With r²SCAN+U, we obtain for monoclinic NiV2O10P2 (space group P21/c, #14) an isochoric specific heat at 298 K of 0.642 J/(g K).

With r²SCAN+rVV10, we obtain for FeIn2Se4 (space group I-42m) an isochoric specific heat at 298 K of 0.277 J/(g K).

With r²SCAN+U, we obtain for monoclinic CoZnP2O7 (space group P21/c, #14) an isochoric specific heat at 298 K of 0.606 J/(g K).

With DFT (r2SCAN), we obtain for hexagonal NbNaS2 (space group P63/mmc, #194) an isochoric specific heat at 298 K of 0.488 J/(g K).

With r²SCAN+U, we obtain for orthorhombic UPO4Cl (space group Cmcm, #63) an isochoric specific heat at 298 K of 0.342 J/(g K).

Calculations on monoclinic CuBiBaSe3 (space group P21/m, #11) with r²SCAN+rVV10 yield an isochoric specific heat at 298 K of 0.226 J/(g K).

With DFT (r2SCAN), we obtain for rhombohedral LiTi2P3O12 an isochoric specific heat at 298 K of 0.754 J/(g K).

With DFT (r2SCAN), we obtain for AlIrF6 (space group R-3) an isochoric specific heat at 298 K of 0.461 J/(g K).

Calculations on tetragonal In2Se2S (space group I41md, #109) with r²SCAN+rVV10 yield an isochoric specific heat at 298 K of 0.281 J/(g K).

Calculations on RbAu3S2 (space group P-3m1) with r²SCAN+rVV10 yield an isochoric specific heat at 298 K of 0.190 J/(g K).

With r²SCAN+U, we obtain for monoclinic RuCoNaCl6 (space group C2, #5) an isochoric specific heat at 298 K of 0.528 J/(g K).

Calculations on tetragonal Hg2GeSe4 (space group I-4, #82) with r²SCAN+rVV10 yield an isochoric specific heat at 298 K of 0.212 J/(g K).

With r²SCAN+U, we obtain for tetragonal GeVO4 (space group I-4, #82) an isochoric specific heat at 298 K of 0.569 J/(g K).

Calculations on Cs3BiSe3 (space group P213) with r²SCAN+rVV10 yield an isochoric specific heat at 298 K of 0.203 J/(g K).

With DFT (r2SCAN), we obtain for rhombohedral Mg3CaCs4F12 (space group R-3m, #166) an isochoric specific heat at 298 K of 0.504 J/(g K).

With r²SCAN+rVV10, we obtain for Sr3ScP3 (space group Pnma) an isochoric specific heat at 298 K of 0.406 J/(g K).

With r²SCAN+rVV10, we obtain for InPSeS3 (space group P1) an isochoric specific heat at 298 K of 0.407 J/(g K).

Calculations on tetragonal AlInMgS4 (space group I-4, #82) with DFT (r2SCAN) yield an isochoric specific heat at 298 K of 0.517 J/(g K).

With DFT (r2SCAN), we obtain for SrSO3 (space group P21/m) an isochoric specific heat at 298 K of 0.542 J/(g K).

With r²SCAN+rVV10, we obtain for orthorhombic Zn4CdTe4S (space group Imm2, #44) an isochoric specific heat at 298 K of 0.260 J/(g K).

With r²SCAN+rVV10, we obtain for monoclinic Zn2CdSe3 (space group Cc, #9) an isochoric specific heat at 298 K of 0.297 J/(g K).

Calculations on monoclinic ordered AuSe0.5S0.5 (space group Cm, #8) with r²SCAN+rVV10 yield an isochoric specific heat at 298 K of 0.184 J/(g K).

Calculations on half-Heusler CoZrAs with DFT (r2SCAN) yield an isochoric specific heat at 298 K of 0.306 J/(g K).

With r²SCAN+rVV10, we obtain for monoclinic ordered CaSe0.75S0.25 (space group P2/c, #13) an isochoric specific heat at 298 K of 0.438 J/(g K).